Task: estimate the r2SCAN result for Yb2(C2O4)(HPO3)2·4H2O(010) [P-1, No. 2] (H termination above O, O, H, H and P).
Answer: surface energy 0.35 J/m²

Q: What does r2SCAN+rVV10 give for Ti2Te3(100) [P21/m, No. 11] (Te termination above Ti)?
A: The surface energy is 0.70 J/m².

Q: What does r2SCAN give for the (021) surface plane of scandium digermanide (ScGe2) [Cmcm, No. 63] (Ge termination above Ge and Sc)?
A: The surface energy is 1.14 J/m².

Q: What does r2SCAN give for the (11-22) surface of W2Mn3Si [P63/mmc]?
A: The surface energy is 2.59 J/m².

Task: estimate the r2SCAN result for ZrCo3(0001) [R-3m, No. 166].
Answer: surface energy 2.29 J/m²

Task: estimate the r2SCAN result for the (010) surface of HfZr2Bi3 [Cmcm].
Answer: surface energy 0.65 J/m²

Task: estimate the r2SCAN+rVV10 result for Hf3Ge(120) [P42/n, No. 86].
Answer: surface energy 2.16 J/m²

Task: estimate the r2SCAN result for the (0001) surface of FeRh3Zn2 [P-3m1].
Answer: surface energy 2.22 J/m²

Task: estimate the r2SCAN result for the (210) surface plane of lead bromide (PbBr2) [Fm-3m, No. 225].
Answer: surface energy 0.16 J/m²

Task: estimate the r2SCAN+U result for Ca2MnHfO6(10-1) [P21/c, No. 14] (O termination above O and O).
Answer: surface energy 1.49 J/m²

Task: estimate the r2SCAN+rVV10 result for the (01-18) surface of BiAsTeSeS [R3m] (remark: perhaps lowered by a distortion).
Answer: surface energy 0.27 J/m²

Task: estimate the r2SCAN+rVV10 result for Y4Se2S(10-17) [R-3m, No. 166] (Y2Se termination above S).
Answer: surface energy 0.78 J/m²

Q: What does r2SCAN+rVV10 give for CuBi(001) [Pmma, No. 51]?
A: The surface energy is 0.23 J/m².

Task: estimate the r2SCAN result for KBiMgIrO6(11-20) [R3, No. 146].
Answer: surface energy 0.87 J/m²

Q: What does r2SCAN give for the (001) surface of Ti4CrMnInAl [Pmm2]?
A: The surface energy is 1.81 J/m².

Q: What does r2SCAN give for the (111) surface of Ca2TaSi6N11 [P4bm] (remark: may be polar)?
A: The surface energy is 1.96 J/m².